Simulation summary

- CdSe(110) [F-43m] grown on InGaAs2(112) [P-4m2] [zincblende (110)], coincidence cell 2: r2SCAN+rVV10 interfacial work of separation 1.20 J/m^2, shortest cross-interface distance d_min 2.49 angstrom, interface dipole Δ 0.11 eV
- Li(100) [Im-3m] grown on Cu3Sn(001) [Pmmn]: r2SCAN+rVV10 interfacial work of separation 1.69 J/m^2, shortest film–substrate distance 2.38 angstrom, junction contact potential -1.52 eV
- Bi(0001) coating on TiN(001) (rock salt structure): r2SCAN+rVV10 interfacial work of separation 0.70 J/m^2, interfacial work of adhesion (bounded above by 2γ of the metal) 0.62 J/m^2, Young–Dupré contact angle 0 degrees, film–substrate separation 2.95 angstrom
- Pm-3m ScAl3(111) on P63/mmc CuS(0001): r2SCAN+rVV10 interfacial work of separation 1.72 J/m^2, shortest film–substrate distance 2.34 angstrom
- TiRu(110) [Pm-3m] grown on Au2O3(010) [Fdd2]: r2SCAN+rVV10 (remark: this method failed a lab check: work of separation) interfacial work of separation 7.05 J/m^2
- PrMg2(111) [Fd-3m] grown on CaTa4O11(11-20) [P6322]: r2SCAN+rVV10 (remark: this method failed a lab check: work of separation) interfacial work of separation 2.10 J/m^2
- P63/mmc Ti2AlC(0001) on F-43m GaAs(111)B: r2SCAN+rVV10 (remark: this method failed a lab check: work of separation) interfacial work of separation 3.76 J/m^2
- GaF3(01-12) [R-3c] grown on ScTaO4(010) [P2/c]: r2SCAN+rVV10 interfacial work of separation 1.26 J/m^2, shortest film–substrate distance 1.94 angstrom, interface dipole Δ 2.66 eV
- RbLuO2(10-14) [R-3m] grown on RbYS2(10-14) [R-3m]: r2SCAN+rVV10 interfacial work of separation 0.606 J/m^2, shortest film–substrate distance 2.18 angstrom, interface dipole Δ -1.25 eV
- NiAl(110) coating on W-terminated WC(0001) (tungsten carbide structure): r2SCAN+rVV10 interfacial work of separation 4.27 J/m^2, interfacial work of adhesion (bounded above by 2γ of the metal) 4.00 J/m^2, Young–Dupré contact angle 0 degrees, film–substrate separation 2.23 angstrom
- Y3TaO7(010) [C2221] grown on LiC(011) [Immm], coincidence cell 2: r2SCAN+rVV10 interfacial work of separation 1.13 J/m^2, shortest film–substrate distance 1.83 angstrom, interface dipole Δ 0.877 eV
- Cu(110) [Fm-3m] grown on ZnTe(110) [F-43m]: r2SCAN+rVV10 (remark: this method failed a lab check: work of separation) interfacial work of separation 1.56 J/m^2
- Ir(001) coating on HfO2(001) (tetragonal zirconia structure): r2SCAN+rVV10 (remark: this method failed a lab check: a work of adhesion's change between two substrates) interfacial work of separation 1.82 J/m^2, interfacial work of adhesion (bounded above by 2γ of the metal) 1.82 J/m^2, Young–Dupré contact angle 119 degrees
- YPO4(100) [I41/amd] grown on SnO2(101) [P42/mnm], coincidence cell 2: r2SCAN+rVV10 interfacial work of separation 0.591 J/m^2, shortest film–substrate distance 2.16 angstrom, interface dipole Δ -0.327 eV
- CaZn2As2(0001) [P-3m1] grown on InN(0001)A [P63mc]: r2SCAN+rVV10 interfacial work of separation 2.02 J/m^2, shortest film–substrate distance 2.02 angstrom
- Li(110) coating on WC-terminated W2C(110) (ζ-Fe2N structure): r2SCAN+rVV10 interfacial work of separation 2.69 J/m^2, interfacial work of adhesion (bounded above by 2γ of the metal) 1.10 J/m^2, Young–Dupré contact angle 0 degrees, film–substrate separation 1.43 angstrom